DFT results

Crystal; Functional; Ambipolar mobility μ_a [cm2/V·s]
zinc-blende AlN; PBEsol, with HSE06's band energies; 50